Simulation summary

| crystal | symmetry | functional | result |
|---|---|---|---|
| PtCuSn2 | P-3m1 | PET-MAD-S 1.6 (machine-learned potential) | volume of the conventional unit cell 78.67 Å³; number of atoms in the cell 4 |
| TiTaS4 | C2/m | r2SCAN+rVV10 | volume of the conventional unit cell (12 atoms) 232.7 Å³; volume per atom 19.39 Å³ |
| PbBeF4 | Pnma | r2SCAN meta-GGA | volume of the conventional unit cell 304.3 Å³; number of atoms in the cell 24 |
| Ca2SnHfO6 | P4mm | DFT (PBE) | volume of the conventional unit cell (10 atoms) 138.7 Å³ |
| K6Cd3O | C2/m | HSE06 hybrid DFT | volume of the conventional unit cell 811.1 Å³; number of formula units Z 2 |
| In2GaAs3 | P3m1 | DFT (PBEsol) | volume of the conventional unit cell 158.3 Å³; number of atoms in the cell 6 |
| BeCdO2 | I-42d | HSE06 hybrid DFT | volume of the conventional unit cell 165.7 Å³; number of atoms in the cell 16; volume per atom 10.36 Å³ |
| Zr4SnSe10 | C2/m | rVV10 | volume of the conventional unit cell (30 atoms) 792.1 Å³; volume per atom 26.40 Å³ |